Simulation summary

DFT-r2SCAN run on Ta₃Ga₂ in P4/mbm, tetragonal finished: electron-phonon interaction constant λ_el-ph = 0.22, Σλ_ν/λ for the three lowest phonon branches (ν = 1–3) = 20 %, superconducting critical temperature T_c = 0.00 K, anisotropic superconducting transition temperature = 0.00 K, phonon-enhanced Sommerfeld coefficient = 4.2 mJ/(K² mol of formula units), N(E_F) for both spins = 0.29 per eV per atom